Calculated properties

| Crystal | Symmetry | System | Functional | Remark | Result | lab value |
|---|---|---|---|---|---|---|
| Ga2AlBP4 | Amm2 | under uniaxial strain of -4.5% in the [010] direction, other dimensions fixed | r2SCAN | - | lowest zone-center optical phonon frequency (negative if imaginary) 82.60 1/cm | - |
| MgCrO4 | P2_1/c | in the MgMoO4 lattice | PET-MAD-S 1.6 (machine-learned potential) | without LO-TO splitting | highest phonon wavenumber at q = 0 (without LO–TO splitting) 995 1/cm | - |
| Ti2I3Br | Pmn2_1 | - | r2SCAN+U+rVV10 | - | Ti-site μ_spin magnitude (incl. SOC) 1.63 μ_B | - |
| Zn2SiO4-V | Imma | - | r2SCAN+rVV10 | - | ΔH_f -2.23 eV atom⁻¹ | Zn2SiO4 (phenakite type, R-3): formation enthalpy -1636.8 kJ/mol, or -2.4235 eV/atom |